DFT results

DFT (r2SCAN) run on SrRhZnGa [R3m, #160] finished: states at the Fermi level per eV per atom of its element (Sr 4d) = 0.36, states at the Fermi level per eV per atom of its element (Rh 4d) = 0.43, states at the Fermi level per eV per atom of its element (Zn 3d) = 0.011, states at the Fermi level per eV per atom of its element (Ga 4s) = 0.035, states at the Fermi level per eV per atom of its element (Ga 4p) = 0.56
r2SCAN+U run on MnBO3 [C2/c], neutral Mn vacancy, Mn-rich finished: change of net moment = -7 μB
DFT (r2SCAN) run on Co₂As [Amm2, #38], (131) face, terminated by 0.5 As (out of CoAs), with 2 As beneath finished: work function = 4.69 eV
DFT (r2SCAN) run on Sr2CoRu3Si4 [P-4m2] finished: quadrupole coupling size (Co) = 34.3 MHz, highest NQR line (Co) = 7.36 MHz
rev-vdW-DF2 run on B₂S₂O₉ [C2, #5] (remark: doubtful) finished: hole mass (harmonic mean over directions) = 2.816 m_e
r2SCAN+DMFT at 600 K with a fixed double counting run on TiTa2Co9 [P4/mmm], double counting: fixed, bands: r2scan, kelvin: 600 finished: magnetic ions' share of the states at the poorer edge of the gap by DMFT, taken as 0 if there is no gap or a wide band sets it = 0.00 %
DFT (r2SCAN) run on DyNiGa [Pnma] finished: field gradient Vzz (Ni) = 4.41 ×10²¹ V/m², field gradient's asymmetry (Ni) = 0.40, quadrupole coupling size (Ni) = 17.3 MHz, highest NQR line (Ni) = 8.87 MHz, field gradient Vzz (Ga) = 5.48 ×10²¹ V/m², field gradient's asymmetry (Ga) = 0.06
optB86b-vdW run on ordered AlAs₀.₈Sb₀.₂ [I4̄m2, #119] (remark: doubtful: it includes the strain energy of another functional's geometry) finished: formation energy = -0.40 eV/atom
DFT (r2SCAN) run on Ti₃NbIr [P1̄, #2] finished: plasma frequency = 3.20 eV, rms Fermi velocity = 2.51 ×10⁵ m/s, resistivity times mean free path = 13.1 ×10⁻¹⁶ Ω m², lowest plasma frequency = 2.78 eV, highest plasma frequency = 3.69 eV, resistivity times mean free path along best axis = 10.2 ×10⁻¹⁶ Ω m²
r2SCAN+rVV10 run on Tl₂BaThS₄ [P2/m, #10] finished: hole mass (at 2° from the normal to the ab plane) = 0.32 m_e, hole mass (along b) = 0.48 m_e, hole mass (at 2° from a) = 0.94 m_e
DFT (r2SCAN) run on LiSr2SiO4F [P21/m] finished: rms displacement along one axis at 0 K (Li) = 0.082 Å, rms displacement along one axis at 0 K (Sr) = 0.041 Å, rms displacement along one axis at 0 K (Si) = 0.041 Å, rms displacement along one axis at 0 K (O) = 0.064 Å, rms displacement along one axis at 0 K (F) = 0.066 Å
DFT (r2SCAN) run on MgPdCu [Cm, #8] finished: states at the Fermi level per eV per atom of its element (Pd 4d) = 0.11, states at the Fermi level per eV per atom of its element (Cu 3d) = 0.062
the RPA on formation and cohesion (on r2SCAN's orbitals) run on TaB [Fm3̄m, #225] finished: formation energy by the RPA = -0.68 eV per atom, cohesive energy by the RPA = 7.51 eV per atom
DFT (r2SCAN) run on Ti5TaC6 [C2/m], (131) surface, ending in Ti5TaC6 over Ti5TaC6 finished: surface energy = 1.71 J/m2
DFT (r2SCAN) run on Pt3Ag7 [C2/m] finished: resistivity times mean free path along worst axis = 14.8 ×10⁻¹⁶ Ω m²
hybrid DFT (HSE06) run on Rb₄CuCo₂O₇ [P1̄, #2] finished: theoretical least direct gap = 2.84 eV
DFT (r2SCAN) run on Sc₆As₃Se₂S [C2/m, #12] finished: bulk modulus = 90 GPa
DFT (r2SCAN) run on Pt₉Cu₂Zn [P4/mmm, #123] finished: theoretical band gap with spin-orbit coupling = 0.00 eV
B3LYP run on Cs₂InBiBr₆ [Fm3̄m, #225] finished: theoretical smallest direct gap = 1.812 eV
HSE06+BSE run on CoCl₃ [R3̄, #148] finished: energy of the lowest bright exciton = 2.792 eV
DFT (r2SCAN) run on Ba₃WO₅Br₂ [Cmcm, #63] finished: electrons per atom (filled shells, Ba 5p) = 5.9, band centre from the valence band top (filled shells, Ba 5p) = -10.64 eV, electrons per atom (filled shells, W 5d) = 3.1, band centre from the valence band top (filled shells, W 5d) = -3.72 eV, electrons per atom (filled shells, O 2p) = 5.1, band centre from the valence band top (filled shells, O 2p) = -1.92 eV
DFT (r2SCAN) run on BaPdAuGa₂ [P4/nmm, #129] finished: states at the Fermi level per eV per atom of its element (Ba 5d) = 0.43, states at the Fermi level per eV per atom of its element (Pd 4d) = 0.19, states at the Fermi level per eV per atom of its element (Au 5d) = 0.085, states at the Fermi level per eV per atom of its element (Ga 4s) = 0.056, states at the Fermi level per eV per atom of its element (Ga 4p) = 0.53
DFT (r2SCAN) run on Rh4As4Se3S [Cm] finished: highest zone-centre vibration of the computed cell = 329.6 cm⁻¹, energy of mixing from RhAsS and RhAsSe in the Pmn21 structure = 7.238 meV/atom
r2SCAN+rVV10 shifted to the HSE06 gap run on alpha-Pb₃O₂(SO₄) finished: onset of direct absorption at 1 per μm = 3.94 eV, theoretical onset above band gap = 0.06 eV, onset of direct absorption at 10 per μm = 4.48 eV, direct absorption at 589 nm = 0.00 per μm, efficiency of an ideal solar cell 0.5 μm thick by direct absorption = 0.0 %
r2SCAN+rVV10 run on amorphous Li₂O-B₂O₃ (molar ratio 47.7:52.3) (remark: a learned potential made the glass) finished: harmonic heat capacity (100 K) = 0.386 J/(g K), harmonic heat capacity (150 K) = 0.624 J/(g K), harmonic heat capacity (200 K) = 0.833 J/(g K), harmonic heat capacity (250 K) = 1.01 J/(g K), harmonic heat capacity (300 K) = 1.15 J/(g K), harmonic heat capacity (400 K) = 1.37 J/(g K)
DFT (r2SCAN) run on Ag₂PS₃ [P2₁/c, #14], (010) face finished: surface ionization energy = 5.67 eV
PBEsol+DMFT run on HfTi₂N₂ [Immm, #71], at 5 GPa finished: largest lasting moment of a d shell in the paramagnet = 0.093 μB, largest instantaneous moment of a d shell = 1.504 μB, mass enhancement of the quasiparticles = 1.138
PET-OMat-S (machine-learned potential) run on δ-WN [P6̄m2, #187], +3.6% shear strain between [1-100] and [11-20] finished: lowest optical phonon at the zone centre (negative if imaginary) = 321.3 cm⁻¹
r2SCAN+rVV10 run on Tl₃Nd₃NpS₈ [R3̄m, #166] finished: formation energy = -1.70 eV/atom
DFT (r2SCAN) run on Sc₂C₃N₆ [C2/m, #12] finished: density = 2.885 g/cm³, mean distance to the nearest neighbour = 1.398 Å, lattice constant a = 13.64 Å, lattice constant b = 3.512 Å, lattice constant c = 5.072 Å, β of the conventional cell = 95.80 °
DFT (r2SCAN) run on NbNiAs [Pnma, #62] finished: permittivity at 633 nm (ε1) = 5.6, permittivity at 633 nm (ε2) = 21
DFT (r2SCAN) run on Y₄MgRu₂Cu [R3̄m, #166] finished: permittivity at 633 nm (ε1) = 0.42, permittivity at 633 nm (ε2) = 15